First-principles data

formula & space group & theory & result \\
\hline
LiBaCl3 & Pm-3m & r2SCAN+rVV10 & unit cell volume 112.6 Å³; number of formula units Z 1 \\
LiSb3O4Br2 & Amm2 & MACE-MPA-0 (machine-learned potential) & unit cell volume (Z = 2) 366.1 Å³ \\
orthorhombic calcium difluoride & - & DFT (PBEsol) & unit cell volume 146.1 Å³; number of formula units Z 4; volume per atom 12.18 Å³ \\
PdCu3Au & Cm & PET-OMAD-S (machine-learned potential) & conventional cell volume (Z = 2) 131.9 Å³ \\
SmCd & Pm-3m & SevenNet-l3i5 (machine-learned potential) & conventional cell volume 55.86 Å³; number of formula units Z 1 \\
W2NbIr & P42/mmc & DFT (PBEsol) & conventional cell volume (Z = 2) 125.8 Å³ \\
Ca2YCu3 & P4/mmm & DFT (PBEsol) & unit cell volume (Z = 1) 125.9 Å³ \\
Sr4Zn2SbAsBi2 & Cm & DFT (r2SCAN) & unit cell volume 649.6 Å³; number of formula units Z 2 \\
TiTaCu2 & P2/m & DFT (r2SCAN) & unit cell volume (Z = 1) 58.72 Å³ \\
GeAs4Te7 & P-3m1 & r2SCAN+D4 & cell volume (12 atoms) 335.5 Å³; volume per atom 27.96 Å³ \\
HfTiTcB2 & Pmc21 & DFT (r2SCAN) & unit cell volume (Z = 2) 120.3 Å³; volume per atom 12.03 Å³ \\
Mn3GeO6 & R3 & r2SCAN+U & cell volume V (hexagonal axes) 311.7 Å³; number of formula units Z 3 \\
AlInO3 & P63/mmc & DFT (r2SCAN) & unit cell volume (10 atoms) 109.1 Å³ \\
BaSnO2Se & P4/mmm & DFT (PBEsol) & unit-cell volume 95.57 Å³; number of atoms in the cell 5 \\
magnesium dioxide (MgO2) & P63/mmc & hybrid DFT (HSE06) & unit cell volume (6 atoms) 59.46 Å³; volume per atom 9.910 Å³ \\
Th4N4BrCl3 & I4mm & r2SCAN+SOC & cell volume (24 atoms) 480.1 Å³ \\
LaCuAl & P-62m & DFT (PBEsol) & cell volume 184.1 Å³; number of atoms in the cell 9; volume per atom 20.45 Å³ \\
Pb2HgSe2Te & Cm & LDA+U & unit-cell volume 341.9 Å³; number of formula units Z 2; volume per atom 28.50 Å³ \\
Zn4SSeTe2 & P3m1 & Stillinger-Weber (force field) & cell volume V (8 atoms) 199.4 Å³ \\
β-lithium aluminide & - & DFT (PBEsol) & unit-cell volume (16 atoms) 252.5 Å³ \\
HfTi7Ta4Fe4 & C2/m & MACE-MPA-0 (machine-learned potential) & conventional cell volume 507.3 Å³; number of formula units Z 2 \\
Cs2PbSnCl6 & P4/m & PET-OMat-S (machine-learned potential) & cell volume V 360.7 Å³; number of atoms in the cell 10 \\
hexagonal Mn5Ge3 & P63/mcm & revTPSS & unit-cell volume (16 atoms) 211.4 Å³ \\
langbeinite-type Cs2Mg2W3O12 & - & r2SCAN+U & conventional cell volume (Z = 4) 1301 Å³ \\
Ni2Se & Cmcm & r2SCAN+rVV10 & unit cell volume 182.8 Å³; number of formula units Z 4; volume per atom 15.23 Å³ \\
Ag2MnCr2S6 & C2/m & DFT (r2SCAN) & volume of the conventional unit cell 450.8 Å³; number of atoms in the cell 22; volume per atom 20.49 Å³ \\
CdVO3 & Cmmm & DFT (r2SCAN) & unit-cell volume (20 atoms) 323.7 Å³ \\
NaCuZnSnS4 & I-4 & DFT (PBEsol) & unit cell volume (Z = 2) 347.9 Å³ \\
Zr6Ga2P & P-62m & PET-MAD-S 1.6 (machine-learned potential) & unit-cell volume (Z = 1) 181.0 Å³ \\
BaMg2PAs & P4mm & PET-OMat-S+D3(BJ) (machine-learned potential) & unit cell volume 141.8 Å³; number of atoms in the cell 5 \\
CsRb5Mg5Br2Cl14 & Cmc21 & r2SCAN+rVV10 & unit cell volume 2957 Å³; number of atoms in the cell 108; volume per atom 27.38 Å³ \\
CaBaS2 & R-3m & SevenNet-0 (machine-learned potential) & volume of the conventional unit cell (hexagonal axes, 12 atoms) 338.2 Å³; volume per atom 28.18 Å³ \\